First-principles data

Q: What does r²SCAN+U give for NiScSbO5 (Cc)?
A: The density is 5.49 g/cm³.

Q: What does PET-OMat-S (machine-learned potential) give for Ti3Co4Pt (R-3m) (remark: without LO-TO splitting)?
A: The top optical phonon is 310 cm⁻¹.

Q: What does r2SCAN give for CaSc2MgAu4 (R-3m)?
A: The electrons per atom (filled shells, Sc 3d) is 2.0, the band centre from the Fermi level (filled shells, Sc 3d) is -2.23 eV, the electrons per atom (filled shells, Au 5d) is 9.7 and the band centre from the Fermi level (filled shells, Au 5d) is -4.99 eV.

Q: What does r²SCAN with hybrid band edges give for the a-Ga0.8Ti0.2O1.6–GaN interface (remark: a learned potential made the glass; this method failed a lab check: barrier for electrons)?
A: The electron barrier is 0.896 eV.